Simulation summary

tetragonal In<sub>5</sub>AgS<sub>8</sub> in P-42m, no. 111
functional: r2SCAN+rVV10
field gradient Vzz (Ag): -1.37 ×10²¹ V/m²
field gradient's asymmetry (Ag): 0.00

InCl5 in P2/m
functional: r2SCAN+rVV10
electron mass (along b): 0.50 m_e
electron mass (along a): 0.51 m_e
electron mass (normal to the ab plane): 13 m_e

tetragonal Pu<sub>2</sub>SrCs<sub>2</sub>O<sub>7</sub> in I4/mmm, no. 139
functional: DFT (r2SCAN)
hole mass (in the ab plane): 4.1 m_e

tetragonal ZnAu<sub>2</sub>Ni in P4/mmm, no. 123
functional: hybrid DFT (HSE06)
lowest optical phonon at the zone centre (negative if imaginary): 73.21 cm⁻¹

Sr2GeBr6 in P21/c
functional: r2SCAN+rVV10
mean electron effective mass: 1.30 electron masses

α-cadmium diphosphide
functional: r2SCAN with HSE06 band edges
p type limit above valence band: -0.31 eV
n type limit below conduction band: 0.00 eV

rhombohedral Cd<sub>3</sub>Ag<sub>2</sub>P<sub>10</sub> in R3m, no. 160, S on the P site (SP), site 9b at 0.18 0.82 0.24
functional: r2SCAN with HSE06 band edges
emission width at 300 K (hole capture at charge 0): 0.35 eV

CaPd2Al5 in Immm
functional: DFT (r2SCAN)
width of hyperbolic range: 0.00 eV
mean interband ε2 from 800 to 2500 nm: 36

orthorhombic ZnSiAsP in I2<sub>1</sub>2<sub>1</sub>2<sub>1</sub>, no. 24, positive charge carriers (holes)
functional: HSE06+SOC
Seebeck coefficient at 900 K (doping 1e+18 per cm³): 674 μV/K
Seebeck coefficient at 900 K (doping 1e+19 per cm³): 477 μV/K
Seebeck coefficient at 900 K (doping 1e+20 per cm³): 287 μV/K
Seebeck coefficient at 900 K (doping 1e+21 per cm³): 131 μV/K

monoclinic CoTl<sub>2</sub>Br<sub>4</sub> in P2<sub>1</sub>/m, no. 11
functional: r2SCAN+U+rVV10
Curie Weiss temperature: -9.4 K

monoclinic GeS<sub>2</sub>O<sub>6</sub> in P2<sub>1</sub>/c, no. 14, interstitial Ge (Ge<sub>i</sub>), in the growth that favours it most
functional: r2SCAN with HSE06 band edges
remark: further charges may be stable
formation energy with Fermi level in mid gap: 3.72 eV

hexagonal ZnY<sub>3</sub>Mg<sub>3</sub>Si<sub>2</sub> in P-62m, no. 189
functional: DFT (PBEsol)
lowest optical phonon at the zone centre (negative if imaginary): 120.2 cm⁻¹
resistivity from phonons at 300 K (in the basal plane): 64.06 μΩ cm
resistivity from phonons at 300 K (along c): 63.52 μΩ cm
electron-phonon coupling constant λ: 0.300
electrons' mean free path at 300 K: 4.695 nm

tetragonal Bi<sub>2</sub>HoO<sub>4</sub>Br in P4/mmm, no. 123
functional: hybrid DFT (HSE06)
remark: 4f levels left out
theoretical band gap: 2.3 eV

tetragonal Ga<sub>2</sub>CuAsS<sub>2</sub>(001) surface in I-4m2, no. 119
functional: the study of adsorption in HSE06+D4 (starting from r2SCAN's structures)
adsorption energy of O by HSE06+D4: 2.03 eV
adsorption energy of S by HSE06+D4: 1.07 eV
adsorption energy of O less that of S by HSE06+D4: 0.956 eV

SrAu6Ge in R-3m
functional: DFT (r2SCAN)
absorption of a small sphere in water (400 to 700 nm): 18 μm²/μm³
absorption of a small sphere in water (700 to 1350 nm): 4.2 μm²/μm³

tetragonal Pt<sub>2</sub>Rh<sub>5</sub>W in I4/mmm, no. 139
functional: DFT (r2SCAN)
mean interband ε2 from 800 to 2500 nm: 96